Calculated properties

Calculations on Cs2FeO4 (cesium ferrate(VI)) (space group Pnma) (temperature: 300) with self-consistent phonons (a learned potential corrected by r²SCAN+U, on DFT's structure as the potential relaxed it when warm) yield a vibrational entropy at 300 K by SCPH in a potential corrected to r2SCAN+U of 226.8 J/(mol K), a temperature from which it is stable by SCPH in a potential corrected to r2SCAN+U of 0.0 K and an anharmonicity σ, without zero-point motion, at 300 K by SCPH in a potential corrected to r2SCAN+U of 0.28.
With self-consistent phonons (a learned potential corrected by r²SCAN+U, on DFT's structure as the potential relaxed it when warm), we obtain for CuMnO4V (space group Cmcm) (temperature: 300) a vibrational entropy at 300 K by SCPH in a potential corrected to r2SCAN+U of 158.9 J/(mol K), a temperature from which it is stable by SCPH in a potential corrected to r2SCAN+U of 0.0 K and an anharmonicity σ, without zero-point motion, at 300 K by SCPH in a potential corrected to r2SCAN+U of 0.26.